## MoHfN2 (space group P-3m1, #164)
DFT (PBE) results
unit cell volume: 44.11 Å³
number of atoms in the cell: 4
volume per atom: 11.03 Å³

## SnMgO2 (space group Aem2)
rev-vdW-DF2 results
unit cell volume: 213.5 Å³
number of formula units Z: 4